Computed values

1. monoclinic K₂TlCdBr₆ in P2₁/c: r²SCAN+rVV10 energy above hull 49 meV/atom, cohesive energy 2.73 eV/atom, states at Fermi level 0.38 per eV per atom, unenhanced Sommerfeld coefficient 8.9 mJ/(mol K²), density 4.53 g/cm³, formation energy with spin-orbit coupling -1.276 eV/atom
2. Mg2Zn2In in Cmmm: r2SCAN meta-GGA energy above hull 56 meV/atom, cohesive energy 1.85 eV/atom, states at Fermi level 0.32 per eV per atom, unenhanced Sommerfeld coefficient 3.85 mJ/(mol K²), density 5.12 g/cm³
3. orthorhombic VNi₅ in Cmmm: PBEsol+DMFT electronic heat capacity coefficient γ 19.302 mJ/(mol K²)
4. monoclinic ordered CaSe₀.₂S₀.₈ in C2/m: r2SCAN meta-GGA isochoric heat capacity (50 K) 9.0 J/(mol K), isochoric heat capacity (100 K) 27.8 J/(mol K), isochoric heat capacity (200 K) 42.4 J/(mol K), isochoric heat capacity (298 K) 46.2 J/(mol K), isochoric heat capacity (600 K) 49.0 J/(mol K), isochoric heat capacity (1000 K) 49.6 J/(mol K)
5. pyrite-type magnesium peroxide (MgO2): r2SCAN meta-GGA volume at 300 K 9.55 Å³/atom, density at 300 K 3.26 g/cm³, static bulk modulus 143 GPa, bulk modulus at 0 K 137 GPa, bulk modulus at 300 K 135 GPa, heat capacity at constant pressure at 300 K 54.3 J/(mol K); vs measured: density = 3.3 g/cm³
6. tetragonal MgCo₂Al₃ in P4/mmm, constrained to the MgRu₂Al₃ lattice: PBEsol+DMFT electronic heat capacity coefficient γ 20.802 mJ/(mol K²)
7. Hf2Pt3 in I4/mmm: r2SCAN meta-GGA energy above hull 15 meV/atom, cohesive energy 7.14 eV/atom, states at Fermi level 0.40 per eV per atom, unenhanced Sommerfeld coefficient 4.75 mJ/(mol K²), density 17.76 g/cm³, formation energy with spin-orbit coupling -1.160 eV/atom
8. Ti3Se4 in C2/m, +0.75% uniaxial strain along [001]: PBEsol+DMFT electronic heat capacity coefficient γ 22.897 mJ/(mol K²)
9. Ca6AgZn in I4/mmm: r2SCAN meta-GGA energy above hull 25 meV/atom, cohesive energy 2.23 eV/atom, states at Fermi level 0.97 per eV per atom, unenhanced Sommerfeld coefficient 18.32 mJ/(mol K²), density 2.56 g/cm³
10. orthorhombic Sc₂MnCuSi₄ in Amm2, constrained to the Sc₂MnCuGa₄ lattice: PBEsol+DMFT electronic heat capacity coefficient γ 16.912 mJ/(mol K²)
11. orthorhombic VCo₅ in Cmmm: r2SCAN meta-GGA energy above hull 55 meV/atom, cohesive energy 4.71 eV/atom, states at Fermi level 0.76 per eV per atom, unenhanced Sommerfeld coefficient 10.74 mJ/(mol K²), density 8.66 g/cm³
12. tetragonal La₃PdZn₂ in P4/mmm: r2SCAN meta-GGA energy above hull 24 meV/atom, cohesive energy 3.62 eV/atom, states at Fermi level 0.77 per eV per atom, unenhanced Sommerfeld coefficient 10.86 mJ/(mol K²), density 7.00 g/cm³
13. orthorhombic VNiSi in Pnma, uniaxial [001] strain of -2.4%: PBEsol+DMFT electronic heat capacity coefficient γ 8.109 mJ/(mol K²)
14. hexagonal titanium (Ti) in P6/mmm: PBEsol+DMFT electronic heat capacity coefficient γ 2.273 mJ/(mol K²); vs measured: Ti (α, A3, P63/mmc): Sommerfeld coefficient = 3.3 mJ/(mol K²)
15. ZrNb2Si in Cmcm: r2SCAN meta-GGA energy above hull 96 meV/atom, cohesive energy 6.32 eV/atom, states at Fermi level 0.76 per eV per atom, unenhanced Sommerfeld coefficient 7.20 mJ/(mol K²), density 6.90 g/cm³
16. monoclinic SrAg₉Zn₃ in C2/m: r2SCAN meta-GGA energy above hull 0.0 meV/atom, cohesive energy 2.59 eV/atom, states at Fermi level 0.31 per eV per atom, unenhanced Sommerfeld coefficient 9.5 mJ/(mol K²), density 8.80 g/cm³
17. tetragonal LaNbSn in P4/nmm: r2SCAN meta-GGA energy above hull 145 meV/atom, cohesive energy 5.01 eV/atom, states at Fermi level 0.44 per eV per atom, unenhanced Sommerfeld coefficient 3.12 mJ/(mol K²), density 7.25 g/cm³, formation energy with spin-orbit coupling -0.477 eV/atom
18. Ni2AgGa2 in P-3m1: PBEsol+DMFT electronic heat capacity coefficient γ 6.280 mJ/(mol K²)
19. orthorhombic La₃Cu₂Zn₃ in Cmcm: r2SCAN meta-GGA energy above hull 15 meV/atom, cohesive energy 3.29 eV/atom, states at Fermi level 0.71 per eV per atom, unenhanced Sommerfeld coefficient 13.44 mJ/(mol K²), density 6.90 g/cm³
20. tetragonal Eu₂VO₄(SO₄) in I4̄m2: r2SCAN meta-GGA energy above hull 0.0 meV/atom, cohesive energy 5.62 eV/atom, states at Fermi level 0.89 per eV per atom, unenhanced Sommerfeld coefficient 25.3 mJ/(mol K²), density 5.09 g/cm³
21. tetragonal cobalt(II) telluride (CoTe) in I4/m: PBEsol+DMFT electronic heat capacity coefficient γ 6.048 mJ/(mol K²)
22. tetragonal La₂Pt₄AgP₃ in P4̄m2: r2SCAN meta-GGA energy above hull 182 meV/atom, cohesive energy 5.32 eV/atom, states at Fermi level 0.50 per eV per atom, unenhanced Sommerfeld coefficient 11.8 mJ/(mol K²), density 11.18 g/cm³, formation energy with spin-orbit coupling -0.942 eV/atom
23. hexagonal CaNi₃Al₂ in P6/mmm: PBEsol+DMFT electronic heat capacity coefficient γ 4.878 mJ/(mol K²)
24. tetragonal EuCu₉Sn₄ in I4/mcm: r2SCAN meta-GGA energy above hull 0.0 meV/atom, cohesive energy 3.74 eV/atom, states at Fermi level 0.23 per eV per atom, unenhanced Sommerfeld coefficient 7.4 mJ/(mol K²), density 8.73 g/cm³, formation energy with spin-orbit coupling -0.153 eV/atom